Simulation summary

When PbC$_{2}$N$_{2}$S$_{2}$ (P-1) is calculated with r2SCAN+rVV10, the volumetric mass density is 4.134 g/cm³, the mean distance to the closest neighbouring atom is 1.511 Å, the length of lattice vector a is 4.022 Å, the lattice constant b is 5.887 Å, the cell length c is 10.98 Å and the mean distance d$_{avg}$ of the 2 nearest atoms from the Pb site is 2.610 Å. In the lab, PbC2N2S2 (monoclinic, C2/c) shows a density of 3.82 g/cm³.
We ran DFT-r2SCAN on cotunnite-type zirconium(IV) oxide (Pnma) and found that its volumetric mass density is 6.74 g/cm³, its energy relative to competing phases is 89 meV per atom and its cohesive energy per atom is 7.44 eV per atom. In the lab, ZrO2 (monoclinic, P21/c) shows a density of 5.73 g/cm³. In the lab, ZrO2 (phase not stated) shows a cohesive energy of 7.573 eV per atom (heats of formation).
When Ni-B metallic glass (17 at.% B, balance Ni) is calculated with DFT-r2SCAN (remark: a learned potential made the glass), the specific mass is 8.56 g/cm³.
When a-Se-As (47 at.% As, balance Se) is calculated with r2SCAN+rVV10 (remark: a learned potential made the glass), the gravimetric density is 4.409 g/cm³, the Young's modulus is 14.745 GPa, the ⟨CN⟩ is 2.467, the mean nearest-neighbour bond distance is 2.435 Å and the energy of formation is -0.024 eV per atom.
When amorphous bismuth niobium oxide (Bi$_{0.58}$Nb$_{0.42}$O$_{1.92}$) is calculated with r2SCAN+rVV10 (remark: a learned potential made the glass), the specific mass is 6.89 g/cm³.
We ran DFT-r2SCAN on Mg$_{2}$Mn$_{5}$Se$_{2}$Te$_{5}$ (R3m) (remark: not the ground state) and found that its volumetric mass density is 4.331 g/cm³, its mean distance to the closest neighbouring atom is 2.683 Å, its length of lattice vector a is 4.425 Å, its cell length c is 75.91 Å and its mean distance d$_{avg}$ of the 4 nearest atoms from the Mn site is 2.718 Å.
We ran DFT-r2SCAN on Ni$_{4}$Si (I4/m) and found that its volumetric mass density is 8.37 g/cm³, its energy relative to competing phases is 57 meV per atom, its cohesive energy per atom is 4.95 eV per atom and its density of states at the Fermi level is 0.88 per eV per atom.
We ran r2SCAN+rVV10 on amorphous zirconium tantalum oxide (Zr$_{0.9}$Ta$_{0.1}$O$_{2.05}$) (remark: a learned potential made the glass) and found that its gravimetric density is 5.782 g/cm³, its Young's modulus is 129.913 GPa, its mean cation coordination number is 6.474, its mean nearest-neighbour bond distance is 2.123 Å and its energy of formation is -3.590 eV per atom.
When RuNF$_{2}$ (C2/m) is calculated with r2SCAN+rVV10, the volumetric mass density is 5.61 g/cm³, the energy relative to competing phases is -33 meV per atom and the cohesive energy per atom is 4.61 eV per atom.
When thallium gallium ditelluride (I4/mcm) is calculated with DFT-r2SCAN, the volumetric mass density is 6.92 g/cm³, the energy relative to competing phases is -68 meV per atom and the cohesive energy per atom is 2.82 eV per atom.
When Co$_{13}$Ir$_{2}$ (P-1) is calculated with DFT-r2SCAN, the volumetric mass density is 11.10 g/cm³, the cohesive energy per atom is 5.03 eV per atom and the density of states at the Fermi level is 0.71 per eV per atom.
We ran DFT-r2SCAN on Cu$_{2}$NiPSe$_{4}$ (P1) and found that its volumetric mass density is 5.46 g/cm³.
We ran DFT-r2SCAN on TiIrRhCu (F-43m) and found that its volumetric mass density is 12.33 g/cm³, its mean distance to the closest neighbouring atom is 2.610 Å, its length of lattice vector a is 6.027 Å and its mean distance d$_{avg}$ of the 8 nearest atoms from the Rh site is 2.610 Å.
When amorphous tantalum hafnium zirconium oxide (Ta$_{0.71}$Hf$_{0.22}$Zr$_{0.07}$O$_{2.355}$) is calculated with r2SCAN+rVV10 (remark: a learned potential made the glass), the gravimetric density is 7.808 g/cm³, the Young's modulus is 97.631 GPa, the mean cation coordination number is 5.861, the mean nearest-neighbour bond distance is 2.010 Å and the energy of formation is -3.191 eV per atom.
When MnPd$_{2}$In (I4/mmm) is calculated with DFT-PBEsol, the volumetric mass density is 10.23 g/cm³, the mean distance to the closest neighbouring atom is 2.763 Å, the length of lattice vector a is 4.084 Å, the cell length c is 7.449 Å and the mean distance d$_{avg}$ of the 12 nearest atoms from the In site is 2.805 Å.
We ran DFT-HSE06 on Be$_{2}$CuScTe$_{4}$ (Aem2) and found that its volumetric mass density is 5.012 g/cm³, its mean distance to the closest neighbouring atom is 2.496 Å, its length of lattice vector a is 8.552 Å, its lattice constant b is 8.495 Å and its cell length c is 11.62 Å.